Calculated properties

| crystal | space group | case | theory | result |
|---|---|---|---|---|
| HfNiCuAl | F-43m | - | r²SCAN | density of states N(E) averaged over approximately E$_{F}$ ± 0.2 eV 0.408 states/eV per atom; average v$_{F}$ 4.327 10⁵ m/s |
| vanadium monohydride | Cccm | - | GGA-PBEsol | density of states N(E) averaged over approximately E$_{F}$ ± 0.2 eV 0.339 states/eV per atom; average v$_{F}$ 4.204 10⁵ m/s; VRH shear modulus G 68.11 GPa; Young's modulus E in the Hill approximation 183.3 GPa; Poisson's ratio ν$_{H}$ in the Hill approximation 0.346; longitudinal wave velocity of the polycrystalline aggregate 7.189 km/s |
| Co$_{2}$NiGe$_{2}$ | R3m | under an applied pressure of 4 GPa | WC | density of states N(E) averaged over approximately E$_{F}$ ± 0.2 eV 0.487 states/eV per atom |
| LaCu$_{2}$P$_{2}$ | P4/nmm | (100) facet, film 8.4 angstroms in thickness | GGA-PBEsol | density of states N(E) averaged over approximately E$_{F}$ ± 0.2 eV 0.217 states/eV per atom |
| Sc2CuC2 | C2/m | -3% uniaxial strain along [001], other dimensions held | GGA-PBEsol | density of states N(E) averaged over approximately E$_{F}$ ± 0.2 eV 0.435 states/eV per atom; elastic strain energy 6.286 meV atom⁻¹; uniaxial stress σ (positive in tension) -5.158 GPa |
| NiAs-type titanium monoarsenide | P6$_{3}$/mmc | +3% shear, axes [11$\bar{2}$0] and [1$\bar{1}$00] | LAK | density of states N(E) averaged over approximately E$_{F}$ ± 0.2 eV 0.761 states/eV per atom; average v$_{F}$ 3.156 10⁵ m/s; elastic strain energy 2.885 meV atom⁻¹; τ$_{shear}$ 1.715 GPa |
| FeB-type titanium monoboride | - | +4.5% axial strain in the [100] direction | BEEF-vdW | density of states N(E) averaged over approximately E$_{F}$ ± 0.2 eV 0.520 states/eV per atom; elastic strain energy 23.88 meV atom⁻¹; uniaxial stress σ (positive in tension) 15.85 GPa |
| Zr$_{2}$VSi$_{2}$ | P4/mbm | - | SCAN+rVV10 | density of states N(E) averaged over approximately E$_{F}$ ± 0.2 eV 0.521 states/eV per atom |
| BaCuSn$_{3}$ | I4mm | biaxially strained by -0.5% in the (100) plane | r²SCAN | density of states N(E) averaged over approximately E$_{F}$ ± 0.2 eV 0.243 states/eV per atom; elastic strain energy 0.334 meV atom⁻¹; average in-plane normal stress (+ tensile, − compressive) -0.363 GPa |
| Ca$_{2}$DyS$_{3}$ | P$\bar{3}$m1 | - | WC | density of states N(E) averaged over approximately E$_{F}$ ± 0.2 eV 2.937 states/eV per atom; spin polarization P close to the Fermi level -94.24 %; largest atomic spin magnetic moment 4.550 μ_B |
| CsZn4P2As | P4/mmm | on the lattice of CsCd4P2As | DFT-LDA | density of states N(E) averaged over approximately E$_{F}$ ± 0.2 eV 0.192 states/eV per atom |
| Mo$_{2}$GeSi$_{3}$ | P4mm | - | GGA-PBEsol | density of states N(E) averaged over approximately E$_{F}$ ± 0.2 eV 0.103 states/eV per atom; VRH shear modulus G 176.4 GPa; Young's modulus E in the Hill approximation 412.6 GPa; elastic constant C$_{11}$ 390.7 GPa; elastic constant C$_{12}$ 122.2 GPa; elastic constant C$_{13}$ 94.54 GPa |